Calculated properties

Formula	Space group	Functional	Result
tetragonal Ag1 Au2 Ca3	P4/mmm, tetragonal	r2SCAN	stiffness coefficient c11 72.2 GPa; stiffness coefficient c12 39.4 GPa; stiffness coefficient c13 38.4 GPa; stiffness coefficient c33 70.7 GPa; stiffness coefficient c44 21.2 GPa; stiffness coefficient c66 21.9 GPa
rhombohedral La4 N4 Zr1	R-3m, rhombohedral	r²SCAN+rVV10	shortest Zr–N distance 2.35 Å; shortest La–N distance 2.43 Å
PdPtAg	P3m1	r2SCAN	shear modulus G 55.6 GPa; modulus of elasticity in tension 151 GPa; lateral contraction ratio ν 0.36; ρ_calc 14.5 g/cm³; bulk modulus 181 GPa; elastic anisotropy (universal index) 1.4
monoclinic Br6 Ir1 Pb1	C2/m, monoclinic	r²SCAN+rVV10	(ρλ)_max (worst transport axis) 270 ×10⁻¹⁶ Ω m²
monoclinic C5 Hf2 Ta4	C2/c, monoclinic	r2SCAN	shear modulus G 174 GPa; modulus of elasticity in tension 424 GPa
tetragonal Ca2 Mg1 Zn1	P4/mmm, tetragonal	r2SCAN	volume per atom 28 Å^3/atom
hexagonal AlN(11-20) deposited on cubic AlP(110)	-	r²SCAN+rVV10 with HSE06 band edges	valence band lineup (AlN measured from AlP) -1.73 eV; conduction band lineup (AlN measured from AlP) 1.65 eV
monoclinic Ca3 O6 W1	C2/m, monoclinic	r2SCAN	shortest W–O distance 1.92 Å; shortest Ca–O distance 2.26 Å
monoclinic Ag2 Cd1 S3 Se1 Sn1	Cm, monoclinic	r²SCAN+rVV10	distance to the convex hull 23 meV per atom; cohesion energy 3.30 eV per atom; ρ_calc 5.18 g/cm³; formation enthalpy with spin-orbit coupling -0.417 eV per atom
trigonal Bi1 Nb6 Te8	P-3, trigonal	r2SCAN	number of 6s electrons per bismuth atom in filled states 2.0; occupied Bi 6s band center relative to the Fermi level -10.93 eV; number of 6p electrons per bismuth atom in filled states 3.0; occupied Bi 6p band center relative to the Fermi level -2.28 eV; number of 4d electrons per niobium atom in filled states 4.4; occupied Nb 4d band center relative to the Fermi level -2.30 eV
triclinic C11H12Br2N2Pd	P-1, triclinic	r²SCAN+rVV10	effective mass of electrons at an angle of 5° to the crystallographic a axis 3.1 m_e; electron effective mass m_e* (6° off the b-axis) 31 m_e
orthorhombic CuTe(001)/face-centered cubic Au(100) interface, lattice match 3	-	r²SCAN+rVV10	separation work 0.831 J m⁻²; shortest interatomic distance across the interface 2.82 Å; V_CPD -0.492 eV